When rhombohedral AuYSTe in R-3m is calculated with BEEF-vdW (remark: without LO-TO splitting), the ω_max(Γ) is 268 cm-1.